{"formula": "GaBaLiP₂", "sg": "I-4m2, tetragonal", "case": "(116) facet", "xc": "r²SCAN", "surface ionisation energy [eV]": 4.11}
{"formula": "TlNa₆Sb₄", "sg": "C2/c, monoclinic", "xc": "r²SCAN+rVV10", "D(EF) with spin-orbit interaction [per eV per atom]": 0.06}
{"formula": "Ba3Pd4Ag2", "sg": "C2/m", "xc": "r²SCAN", "ε2 at 3 eV excluding the intraband (Drude) term": 9.2, "ε2 at 5 eV excluding the intraband (Drude) term": 3.9}
{"formula": "SrZnHf2N4", "sg": "Cmcm", "xc": "HSE06 + SOC", "intrinsic thermopower at 900 K [μV K⁻¹]": -446}
{"formula": "PuCaRb₂O₆", "sg": "Fm-3m, cubic", "xc": "r²SCAN", "max. NQR freq. (O) [MHz]": 0.980}
{"formula": "Nb2Sn", "sg": "I4/mmm", "xc": "r²SCAN", "energy of the highest-frequency phonon mode [meV]": 30}
{"formula": "P-AlTi₃C", "case": "+1.5% uniaxial strain parallel to [110]", "xc": "SevenNet-l3i5 (machine-learned potential)", "lowest ω_opt(Γ) (< 0 if imaginary) [cm^-1]": 163.9}
{"formula": "solid hydrogen peroxide (HO)", "case": "+2.4% isotropic strain within the (110) plane", "xc": "HSE06+D3", "lowest ω_opt(Γ) (< 0 if imaginary) [cm^-1]": 86.13}
{"formula": "Bi₄In₄K₃", "sg": "Immm, orthorhombic", "case": "(112) facet", "xc": "r²SCAN+rVV10", "surface formation energy [J m⁻²]": 0.40}
{"formula": "In₂Pd₄YBa", "sg": "P-6m2, hexagonal", "xc": "r²SCAN", "D(EF) [per eV per atom]": 0.48}
{"formula": "CaHgF4", "sg": "P4/mmm", "case": "1 + 1 superlattice", "xc": "r²SCAN", "lattice thermal conductivity at 300 K, averaged over x, y and z [W/m·K]": 3.270, "phonon thermal conductivity perpendicular to the c-axis at 300 K [W/m·K]": 3.471, "c-axis κ_lat at 300 K [W/m·K]": 2.868, "κl,avg (300 K, no isotope scattering) [W/m·K]": 3.274}
{"formula": "Sr2RhTeO6", "sg": "C2/m", "xc": "r²SCAN", "dE_g/dP [meV/GPa]": 7.1, "theoretical V(dE_g/dV) [eV]": -0.83, "theoretical dE_g^dir/d ln V [eV]": -0.96, "d ln M/d ln V": 0.24, "hydrostatic bulk modulus [GPa]": 116}